Computed values

Within r2SCANh, T2-MgAl$_{2}$C$_{2}$ (space group P$\bar{3}$m1) is found to have a unit cell volume (Z = 1) of 56.65 Å³. Hf$_{7}$TiO$_{16}$ (space group P$\bar{1}$) was studied in r2SCANh, where its cell volume V equals 541.0 Å³, its number of formula units Z equals 2 and its volume per atom equals 11.27 Å³. Within r2SCAN, Cu$_{2}$BeSiSe$_{4}$ (space group I$\bar{4}$) is found to have a cell volume V of 314.6 Å³, a number of formula units Z of 2 and a volume per atom of 19.66 Å³. HfNiSi$_{2}$ (space group Pmn2$_{1}$) was studied in WC, where its unit cell volume equals 111.1 Å³, its number of atoms in the cell equals 8 and its volume per atom equals 13.89 Å³. CrVO4-type AlPO$_{4}$ was studied in PBEsol, where its unit-cell volume equals 233.8 Å³ and its number of formula units Z equals 4. Co4PtGa5 (space group P4/m) was studied in r2SCAN, where its cell volume V (Z = 1) equals 123.6 Å³. Within PBE, cubic antiperovskite La$_{3}$AlN is found to have a unit cell volume (5 atoms) of 134.6 Å³. Within r2SCAN, Sc$_{6}$As$_{2}$PS$_{3}$ (space group C2/m) is found to have a unit cell volume of 452.7 Å³, a number of atoms in the cell of 24 and a volume per atom of 18.86 Å³. Within PET-OMAD-S (machine-learned potential), ZrSi$_{2}$Ge (space group I4/mmm) is found to have a unit cell volume of 128.7 Å³ and a number of atoms in the cell of 8. Within r2SCAN, SrMg$_{2}$N$_{2}$ (space group P$\bar{3}$m1) is found to have a unit-cell volume (Z = 1) of 71.50 Å³. SnGe3S4 (space group Cm) was studied in PBEsol, where its cell volume V equals 324.2 Å³ and its number of formula units Z equals 2. Within PBEsol+D3, BaHN (space group I4mm) is found to have a unit-cell volume (Z = 2) of 99.39 Å³ and a volume per atom of 16.57 Å³. Within r2SCAN, TiGe (space group P6$_{3}$/mmc) (remark: doubtful) is found to have a volume of the conventional unit cell of 85.56 Å³ and a number of atoms in the cell of 4. thortveitite-type Mg2As2O7 (space group C2/m) was studied in r2SCAN, where its cell volume (Z = 2) equals 259.9 Å³. Within r2SCAN, Ta$_{2}$VB$_{4}$C (space group R$\bar{3}$m) is found to have a cell volume (hexagonal axes) of 218.2 Å³ and a number of atoms in the cell of 24. Within r2SCAN+rVV10, B1 YBi is found to have a volume of the unit cell (8 atoms) of 249.6 Å³ and a volume per atom of 31.20 Å³. Ni$_{3}$Ge (space group I4/mmm) was studied in r2SCAN, where its cell volume equals 88.31 Å³ and its number of atoms in the cell equals 8. Within r2SCAN, ScAsTe (space group Pnma) is found to have a unit-cell volume of 270.0 Å³ and a number of atoms in the cell of 12. Ta$_{2}$Ru$_{3}$ (space group I4/mmm) was studied in PET-OMat-S (machine-learned potential), where its volume of the conventional unit cell equals 158.8 Å³, its number of atoms in the cell equals 10 and its volume per atom equals 15.88 Å³. Na$_{2}$CaSnCl$_{6}$ (space group R3) was studied in r2SCAN, where its volume of the conventional unit cell (hexagonal axes, 30 atoms) equals 812.5 Å³. Within r2SCAN+U, LiNi(SO4)2 (space group P1) is found to have a conventional cell volume of 434.5 Å³ and a number of atoms in the cell of 36. Within r2SCAN, Sc2GeSe (space group R-3m) is found to have a cell volume V (hexagonal axes, 12 atoms) of 250.8 Å³ and a volume per atom of 20.90 Å³. Within PBEsol, padmaite (PdBiSe) is found to have a volume of the unit cell (12 atoms) of 265.2 Å³ and a volume per atom of 22.10 Å³. Within rev-vdW-DF2, ZnCd$_{2}$SnO$_{5}$ (space group P3m1) is found to have a cell volume V of 117.4 Å³ and a number of formula units Z of 1. Within r2SCAN, Zr$_{8}$AgAuGa$_{2}$ (space group P422) is found to have a unit-cell volume of 249.5 Å³ and a number of formula units Z of 1. K$_{2}$CuVSe$_{4}$ (space group Fddd) was studied in r2SCAN+rVV10, where its unit-cell volume equals 1720 Å³, its number of atoms in the cell equals 64 and its volume per atom equals 26.87 Å³. Rb$_{2}$ClF (space group P4/mmm) was studied in PBEsol, where its unit cell volume equals 119.1 Å³ and its number of atoms in the cell equals 4. Mg3Te2Se (space group Immm) was studied in MS-B86bl, where its cell volume V equals 297.0 Å³, its number of formula units Z equals 2 and its volume per atom equals 24.75 Å³. Within MACE-MPA-0 (machine-learned potential), Na3As (space group Fm-3m) is found to have a conventional cell volume of 361.4 Å³, a number of atoms in the cell of 16 and a volume per atom of 22.59 Å³. MnCoPt$_{6}$Pd$_{2}$Ni$_{2}$ (space group Pm) was studied in r2SCAN, where its unit-cell volume (12 atoms) equals 170.3 Å³. α-TeO2 (space group P41212) was studied in r2SCANh, where its unit cell volume (12 atoms) equals 179.5 Å³. MgAlB$_{4}$ (space group P6/mmm) was studied in TM, where its unit-cell volume equals 52.51 Å³ and its number of formula units Z equals 1.